DFT results

We ran r2SCAN meta-GGA on Au₂Cu₃La₂ (space group #12) and found that its calculated VBM–CBM gap is 0.00 eV.

When C₄H₄N₈O₂ (space group #14) (uniaxial strain ∥ [001]: +1.2%) is calculated with HISS, the calculated VBM–CBM gap is 4.05 eV.